Computed values

| formula | space group | theory | absorption of a small sphere in water (400 to 700 nm) [μm²/μm³] | absorption of a small sphere in water (700 to 1350 nm) [μm²/μm³] |
|---|---|---|---|---|
| AuNbTiHf | P4mm | DFT-r2SCAN | 15 | 5.0 |
| TiCuSi | Pnma | DFT-r2SCAN | 14 | 4.6 |
| HfSc₂B₆ | P6/mmm | DFT-r2SCAN | 10 | 16 |
| Ni2In-type GaPtMn | - | DFT-r2SCAN | 21 | 6.9 |
| Sn₄AlAu₃Sr₂ | P4̄m2 | DFT-r2SCAN | 14 | 6.1 |
| CuZrGe₂ | P4/nmm | DFT-r2SCAN | 13 | 4.8 |
| PdFeV₂ | P4/mmm | DFT-r2SCAN | 9.5 | 3.0 |
| CuPdRhHf | F4̄3m | DFT-r2SCAN | 14 | 5.4 |
| Ga₆Mg₂Ca | P6/mmm | DFT-r2SCAN | 13 | 3.5 |
| Sn₄InSr | F4̄3m | DFT-r2SCAN | 10 | 2.1 |
| LaSn2Se4 | Cmcm | r2SCAN+rVV10 | 8.8 | 2.3 |
| SnIn₄Te₅ | I4/mmm | r2SCAN+rVV10 | 11 | 10 |